Computed values

- NASICON-type Na4Hf2Ge3O12: DFT-r2SCAN average second-order on-site IFC of Na atoms 38 N/m, average second-order on-site IFC of Hf atoms 407 N/m, average second-order on-site IFC of Ge atoms 612 N/m, average second-order on-site IFC of O atoms 251 N/m
- MgB9N (space group R-3m): DFT-r2SCAN average second-order on-site IFC of Mg atoms 76 N/m, average second-order on-site IFC of B atoms 391 N/m, average second-order on-site IFC of N atoms 498 N/m
- NbPt3 (space group Pmmn, No. 59): DFT-r2SCAN average second-order on-site IFC of Nb atoms 172 N/m, average second-order on-site IFC of Pt atoms 174 N/m
- Mn11Pd21 (space group P4/mmm, No. 123): DFT-r2SCAN average second-order on-site IFC of Mn atoms 99 N/m, average second-order on-site IFC of Pd atoms 133 N/m
- Ba2Bi2O2S3 (space group C2/m, No. 12): r²SCAN+rVV10 average second-order on-site IFC of Ba atoms 96 N/m, average second-order on-site IFC of Bi atoms 160 N/m, average second-order on-site IFC of O atoms 144 N/m, average second-order on-site IFC of S atoms 66 N/m
- HgZnTe2 (space group R3m): r²SCAN+rVV10 average second-order on-site IFC of Hg atoms 74 N/m, average second-order on-site IFC of Zn atoms 75 N/m, average second-order on-site IFC of Te atoms 112 N/m
- CaMg5S6 (space group C2/m, No. 12): DFT-r2SCAN average second-order on-site IFC of Ca atoms 118 N/m, average second-order on-site IFC of Mg atoms 72 N/m, average second-order on-site IFC of S atoms 107 N/m
- CaMg5Se6 (space group C2/m, No. 12): DFT-r2SCAN average second-order on-site IFC of Ca atoms 96 N/m, average second-order on-site IFC of Mg atoms 58 N/m, average second-order on-site IFC of Se atoms 90 N/m
- NbFeRuAl (space group F-43m, No. 216): DFT-r2SCAN average second-order on-site IFC of Nb atoms 264 N/m, average second-order on-site IFC of Fe atoms 179 N/m, average second-order on-site IFC of Ru atoms 266 N/m, average second-order on-site IFC of Al atoms 164 N/m
- C7H3N2NaO6 (space group P3121): r²SCAN+rVV10 average second-order on-site IFC of Na atoms 61 N/m, average second-order on-site IFC of C atoms 792 N/m, average second-order on-site IFC of O atoms 415 N/m, average second-order on-site IFC of N atoms 908 N/m, average second-order on-site IFC of H atoms 231 N/m
- TbBi2O4Cl (space group P4/mmm, No. 123): DFT-r2SCAN average second-order on-site IFC of Tb atoms 197 N/m, average second-order on-site IFC of Bi atoms 220 N/m, average second-order on-site IFC of O atoms 160 N/m, average second-order on-site IFC of Cl atoms 30 N/m
- Cs2Au2TiTe4 (space group C222): r²SCAN+rVV10 average second-order on-site IFC of Cs atoms 27 N/m, average second-order on-site IFC of Au atoms 57 N/m, average second-order on-site IFC of Ti atoms 179 N/m, average second-order on-site IFC of Te atoms 105 N/m
- η-MgZn2 (space group P63/mmc): DFT-r2SCAN average second-order on-site IFC of Mg atoms 57 N/m, average second-order on-site IFC of Zn atoms 83 N/m
- Pd16S7 (space group I-43m): DFT-r2SCAN average second-order on-site IFC of Pd atoms 125 N/m, average second-order on-site IFC of S atoms 173 N/m
- BaZn2As2 (space group Fddd, No. 70): r²SCAN+rVV10 average second-order on-site IFC of Ba atoms 54 N/m, average second-order on-site IFC of Zn atoms 81 N/m, average second-order on-site IFC of As atoms 117 N/m
- Zn4InGaO7 (space group P63/mmc): DFT-r2SCAN average second-order on-site IFC of Zn atoms 170 N/m, average second-order on-site IFC of In atoms 271 N/m, average second-order on-site IFC of Ga atoms 322 N/m, average second-order on-site IFC of O atoms 208 N/m
- Lu2O3 (space group Ia-3, No. 206): DFT-r2SCAN average second-order on-site IFC of Lu atoms 261 N/m, average second-order on-site IFC of O atoms 182 N/m
- C5H7CdCl2N3O3 (space group P-1): r²SCAN+rVV10 average second-order on-site IFC of Cd atoms 111 N/m, average second-order on-site IFC of C atoms 827 N/m, average second-order on-site IFC of O atoms 460 N/m, average second-order on-site IFC of N atoms 785 N/m, average second-order on-site IFC of H atoms 240 N/m, average second-order on-site IFC of Cl atoms 57 N/m
- NiB (space group Pnma): DFT-r2SCAN average second-order on-site IFC of Ni atoms 168 N/m, average second-order on-site IFC of B atoms 208 N/m
- WRh3 (space group P63/mmc): DFT-r2SCAN average second-order on-site IFC of W atoms 208 N/m, average second-order on-site IFC of Rh atoms 222 N/m
- Sr2ZnP2 (space group Ibam, No. 72): r²SCAN+rVV10 average second-order on-site IFC of Sr atoms 75 N/m, average second-order on-site IFC of Zn atoms 99 N/m, average second-order on-site IFC of P atoms 96 N/m
- Nb3AsTe3 (space group P63/m, No. 176): DFT-r2SCAN average second-order on-site IFC of Nb atoms 180 N/m, average second-order on-site IFC of As atoms 183 N/m, average second-order on-site IFC of Te atoms 141 N/m
- Na3Sc(BO3)2 (space group P21/c): DFT-r2SCAN average second-order on-site IFC of Na atoms 51 N/m, average second-order on-site IFC of Sc atoms 285 N/m, average second-order on-site IFC of B atoms 617 N/m, average second-order on-site IFC of O atoms 308 N/m
- BaSrMg2F8 (space group I-4, No. 82): DFT-r2SCAN average second-order on-site IFC of Ba atoms 140 N/m, average second-order on-site IFC of Sr atoms 128 N/m, average second-order on-site IFC of Mg atoms 222 N/m, average second-order on-site IFC of F atoms 95 N/m